{"compound": "As2BaFeIr", "space_group": "I-4m2", "method": "r2SCAN", "highest spin moment in any atom-centred sphere [μB]": 2.87}
{"compound": "Cl6CsMoTl", "space_group": "P312", "method": "r²SCAN+U+rVV10", "highest spin moment in any atom-centred sphere [μB]": 1.49}
{"compound": "Al3CoY3", "space_group": "C2/m", "method": "r2SCAN", "highest spin moment in any atom-centred sphere [μB]": 1.21}
{"compound": "AlSc4Zr", "space_group": "Cmmm", "method": "r2SCAN", "highest spin moment in any atom-centred sphere [μB]": 0.32}
{"compound": "Ir6Mn2Ru", "space_group": "P-1", "method": "r2SCAN", "highest spin moment in any atom-centred sphere [μB]": 3.42}
{"compound": "Cr2PtRh6", "space_group": "C2/m", "method": "r2SCAN", "highest spin moment in any atom-centred sphere [μB]": 2.74}
{"compound": "Ca2CoRh2", "space_group": "Immm", "method": "r2SCAN", "highest spin moment in any atom-centred sphere [μB]": 2.14}
{"compound": "ordered Hf0.75Ti0.25Cr2", "space_group": "P3m1", "method": "r2SCAN", "highest spin moment in any atom-centred sphere [μB]": 1.38}
{"compound": "FePtTiZn", "space_group": "F-43m", "method": "r2SCAN", "highest spin moment in any atom-centred sphere [μB]": 2.59}
{"compound": "MnPdPt2", "space_group": "P4/mmm", "method": "r2SCAN", "highest spin moment in any atom-centred sphere [μB]": 3.94}
{"compound": "Fe6Sn6Ti", "space_group": "P6/mmm", "method": "r2SCAN", "highest spin moment in any atom-centred sphere [μB]": 2.69, "energy by which the best altermagnetic configuration is favored over the best non-altermagnetic one [meV per magnetic atom]": -305}
{"compound": "Ni4UZn", "space_group": "F-43m", "method": "r2SCAN", "highest spin moment in any atom-centred sphere [μB]": 1.53}